* sodium gallium protactinium chloride NaGa$_{2}$PaCl$_{8}$ (P2/m, #10): r²SCAN+rVV10 electron effective mass for density of states calculations 31 m_e, conduction-band effective DOS at 300 K 4.3e+21 cm^-3, splitting between the lowest and second-lowest conduction bands 0.25 eV, hole eff. mass 4.2 m_e, in-plane m$_{h}$* 4.9 m_e, hole density-of-states effective mass 3.4 m_e
* palladium ruthenium oxide PdRuO$_{4}$ (P2$_{1}$/c, #14): r2SCAN meta-GGA electron effective mass for density of states calculations 2.8 m_e, conduction-band effective DOS at 300 K 1.2e+20 cm^-3, energy of the next same-spin conduction band above the lowest conduction band 0.05 eV, hole eff. mass 3.2 m_e, hole density-of-states effective mass 5.9 m_e, hole effective density of states (Nv) at 300 K 3.6e+20 cm^-3
* C$_{5}$H$_{4}$Br$_{13}$Cu$_{5}$N (P$\bar{1}$, #2): r²SCAN+rVV10 electron effective mass for density of states calculations 9.0 m_e, conduction-band effective DOS at 300 K 6.7e+20 cm^-3, energy of the next same-spin conduction band above the lowest conduction band 0.09 eV, opposite-spin CB edge relative to the overall CB minimum 0.12 eV, hole eff. mass 7.4 m_e, in-plane m$_{h}$* 17 m_e
* Au$_{2}$B$_{2}$Se$_{3}$S (C2, #5): r2SCAN meta-GGA electron effective mass for density of states calculations 0.21 m_e, conduction-band effective DOS at 300 K 2.4e+18 cm^-3, splitting between the lowest and second-lowest conduction bands 0.46 eV, hole eff. mass 0.70 m_e, hole density-of-states effective mass 1.9 m_e, hole effective density of states (Nv) at 300 K 6.5e+19 cm^-3
* K3AsBr6 (P21/c, no. 14): r²SCAN+rVV10 electron effective mass for density of states calculations 2.1 m_e, conduction-band effective DOS at 300 K 7.9e+19 cm^-3, splitting between the lowest and second-lowest conduction bands 0.00 eV, hole eff. mass 5.6 m_e, hole density-of-states effective mass 6.3 m_e, hole effective density of states (Nv) at 300 K 4e+20 cm^-3
* CaFeSiO$_{4}$·H$_{2}$O (Cc, #9): r²SCAN+U electron effective mass for density of states calculations 0.70 m_e, conduction-band effective DOS at 300 K 1.5e+19 cm^-3, energy of the next same-spin conduction band above the lowest conduction band 0.76 eV, hole density-of-states effective mass 24 m_e, hole effective density of states (Nv) at 300 K 3e+21 cm^-3, energy separation to the next valence band of the same spin 1.43 eV
* potassium tin phosphide K$_{2}$SnP$_{2}$ (Ibam, #72): r²SCAN+rVV10 electron effective mass for density of states calculations 1.8 m_e, conduction-band effective DOS at 300 K 6e+19 cm^-3, splitting between the lowest and second-lowest conduction bands 0.31 eV, hole eff. mass 1.8 m_e, hole density-of-states effective mass 2.9 m_e, hole effective density of states (Nv) at 300 K 1.2e+20 cm^-3
* manganese iron vanadium oxide Mn$_{3}$Fe$_{4}$V$_{6}$O$_{24}$ (P$\bar{1}$, #2): r²SCAN+U electron effective mass for density of states calculations 6.8 m_e, conduction-band effective DOS at 300 K 4.4e+20 cm^-3, energy of the next same-spin conduction band above the lowest conduction band 0.03 eV, hole eff. mass 19 m_e, hole density-of-states effective mass 8.5 m_e, hole effective density of states (Nv) at 300 K 6.2e+20 cm^-3